DFT results

- Ba2AuBi in Fm-3m, no. 225, 197Au Mössbauer spectrum: r²SCAN+rVV10 quadrupole splitting (Au) 0.00 mm/s